Calculated properties

Sc5Ga13 (Cmmm) was studied in PBEsol, harmonic, at constant volume, where its vibrational heat capacity at 298 K from PBEsol harmonic phonon calculations equals 425 J/(mol K). Ti2O3(CNO)2 (P-1) was studied in PBEsol, harmonic, at constant volume, where its vibrational heat capacity at 298 K from PBEsol harmonic phonon calculations equals 197 J/(mol K). Ru2ZnSi (Fm-3m) (element: Zn) was studied in PBEsol, harmonic, at constant volume, where its vibrational heat capacity at 298 K from PBEsol harmonic phonon calculations equals 91.2 J/(mol K). Within PBEsol, harmonic, at constant volume, KNaBe2F6 (P1) is found to have a vibrational heat capacity at 298 K from PBEsol harmonic phonon calculations of 193 J/(mol K). Within PBEsol, harmonic, at constant volume, Nb3GaC2 (R3m) is found to have a vibrational heat capacity at 298 K from PBEsol harmonic phonon calculations of 117.0 J/(mol K). Within PBEsol, harmonic, at constant volume, Nb5B2P (I4/mcm) is found to have a vibrational heat capacity at 298 K from PBEsol harmonic phonon calculations of 163.2 J/(mol K). Within PBEsol, harmonic, at constant volume, KSr3BiO6 (R-3c) (element: Sr) is found to have a vibrational heat capacity at 298 K from PBEsol harmonic phonon calculations of 238 J/(mol K). NaHfReH6 (F-43m) was studied in PBEsol, harmonic, at constant volume, where its vibrational heat capacity at 298 K from PBEsol harmonic phonon calculations equals 117.9 J/(mol K). ScNbOs2 (Fm-3m) was studied in PBEsol, harmonic, at constant volume, where its vibrational heat capacity at 298 K from PBEsol harmonic phonon calculations equals 92.4 J/(mol K). MoO(P2O7) (P1) was studied in PBEsol, harmonic, at constant volume, where its vibrational heat capacity at 298 K from PBEsol harmonic phonon calculations equals 177 J/(mol K). Within PBEsol, harmonic, at constant volume, KZnAs (P6_3/mmc) (element: K) is found to have a vibrational heat capacity at 298 K from PBEsol harmonic phonon calculations of 72.0 J/(mol K). Within PBEsol, harmonic, at constant volume, BaIrSi (P213) is found to have a vibrational heat capacity at 298 K from PBEsol harmonic phonon calculations of 70.2 J/(mol K). TbAuSi (P63mc) was studied in PBEsol, harmonic, at constant volume, where its vibrational heat capacity at 298 K from PBEsol harmonic phonon calculations equals 70.5 J/(mol K). Within PBEsol, harmonic, at constant volume, CeCr2B6 (Immm) is found to have a vibrational heat capacity at 298 K from PBEsol harmonic phonon calculations of 140.4 J/(mol K). Within PBEsol, harmonic, at constant volume, CaGeO3 (R-3c) is found to have a vibrational heat capacity at 298 K from PBEsol harmonic phonon calculations of 97.0 J/(mol K). Within PBEsol, harmonic, at constant volume, La2Lu3Pd2Ag2 (I4/mmm) (element: La) is found to have a vibrational heat capacity at 298 K from PBEsol harmonic phonon calculations of 221.4 J/(mol K).